{"compound": "MgLaPt2P2", "space_group": "P-3m1", "method": "r2SCAN", "unit-cell volume (Z = 1) [Å³]": 113.1}
{"compound": "disodium trititanate", "space_group": "P2₁/m", "method": "r2SCAN+rVV10", "unit-cell volume (24 atoms) [Å³]": 286.6, "volume per atom [Å³]": 11.94}
{"compound": "PbAl₂TiO₆", "space_group": "P4/mmm", "method": "r2SCAN", "unit-cell volume (10 atoms) [Å³]": 99.65}
{"compound": "PtPdNi2Ge4", "space_group": "Pm", "method": "BLYP", "unit-cell volume (Z = 1) [Å³]": 132.2}
{"compound": "wurtzite indium monophosphide", "space_group": "P6₃mc", "method": "PBE", "unit-cell volume [Å³]": 105.8, "number of atoms in the cell": 4}
{"compound": "V6PN2", "space_group": "P-31m", "method": "MACE-MPA-0 (machine-learned potential)", "unit-cell volume [Å³]": 106.0, "number of atoms in the cell": 9}
{"compound": "SnCdZn₂O₄", "space_group": "Pm", "method": "MACE-MPA-0 (machine-learned potential)", "unit-cell volume (8 atoms) [Å³]": 117.4}
{"compound": "PbSnO3", "space_group": "R32", "method": "MACE-MPA-0 (machine-learned potential)", "unit-cell volume (hexagonal axes) [Å³]": 463.3, "number of formula units Z": 6, "volume per atom [Å³]": 15.44}
{"compound": "Sc₃BSn", "space_group": "Pm3̄m", "method": "optB88-vdW", "unit-cell volume (5 atoms) [Å³]": 100.5}
{"compound": "TiNbGe₂As₂", "space_group": "P4mm", "method": "r2SCAN", "unit-cell volume (Z = 1) [Å³]": 100.7}
{"compound": "Fe₅Ni₇", "space_group": "C2/m", "method": "r2SCAN", "unit-cell volume (24 atoms) [Å³]": 266.4}
{"compound": "La₃YLu₄O₁₂", "space_group": "Pm", "method": "MACE-MPA-0 (machine-learned potential)", "unit-cell volume [Å³]": 287.5, "number of formula units Z": 1}
{"compound": "TaPdSi", "space_group": "Pnma", "method": "r2SCAN", "unit-cell volume [Å³]": 179.0, "number of formula units Z": 4, "volume per atom [Å³]": 14.92}
{"compound": "Lu2GaAlO6", "space_group": "C2/m", "method": "MACE-MPA-0 (machine-learned potential)", "unit-cell volume [Å³]": 224.0, "number of formula units Z": 2}
{"compound": "Co₂RhS₄", "space_group": "Imma", "method": "r2SCAN", "unit-cell volume [Å³]": 448.8, "number of atoms in the cell": 28, "volume per atom [Å³]": 16.03}
{"compound": "Sc₂In₂AlN₅", "space_group": "R3̄m", "method": "PBEsol", "unit-cell volume (hexagonal axes, 30 atoms) [Å³]": 334.3}
{"compound": "Pd3PtZn2", "space_group": "P4/mmm", "method": "PET-OMat-S (machine-learned potential)", "unit-cell volume (6 atoms) [Å³]": 88.41, "volume per atom [Å³]": 14.73}
{"compound": "cubic perovskite lead titanium oxide", "method": "PBE", "unit-cell volume [Å³]": 62.44, "number of formula units Z": 1, "volume per atom [Å³]": 12.49}
{"compound": "Cr₁₄VS₂₀", "space_group": "C2/m", "method": "r2SCAN", "unit-cell volume [Å³]": 1172, "number of formula units Z": 2}
{"compound": "zirconium oxide", "space_group": "C2/c", "method": "r2SCAN", "unit-cell volume [Å³]": 367.4, "number of atoms in the cell": 24}
{"compound": "RbAgC₂", "space_group": "P4₂/mmc", "method": "PET-OMAD-S (machine-learned potential)", "unit-cell volume (8 atoms) [Å³]": 213.0}
{"compound": "GaBP2", "space_group": "P3m1", "method": "PET-MAD-S 1.6 (machine-learned potential)", "unit-cell volume [Å³]": 62.92, "number of formula units Z": 1}
{"compound": "CaMgTaN₃", "space_group": "C2", "method": "PET-MAD-S 1.6 (machine-learned potential)", "unit-cell volume (Z = 4) [Å³]": 335.4}
{"compound": "Sn₃GeO₄", "space_group": "Cm", "method": "rev-vdW-DF2", "unit-cell volume [Å³]": 274.7, "number of formula units Z": 2}